Formula, Space group, Method, Result
Tl2Zr, "P4/mmm, #123", DFT-r2SCAN, cell volume (3 atoms) 87.48 Å³
SnHfS4, "C2/m, #12", rev-vdW-DF2, cell volume (12 atoms) 272.9 Å³
Ag3Mn3VS8, R-3m, DFT-PBEsol, "cell volume (hexagonal axes, Z = 3) 761.8 Å³"
KClO3, Pnma, DFT-r2SCAN, cell volume (20 atoms) 340.6 Å³
ScInNa2F6, "Fm-3m, #225", DFT-PBEsol, cell volume 717.7 Å³; number of formula units Z 4
CO2, "Pa-3, #205", HSE06+D3, cell volume (12 atoms) 183.2 Å³
Mo2Nb, "Fmmm, #69", PET-MAD-S 1.6 (machine-learned potential), cell volume 197.3 Å³; number of atoms in the cell 12
Y8AuGe5, I-4, DFT-r2SCAN, cell volume (28 atoms) 693.8 Å³; volume per atom 24.78 Å³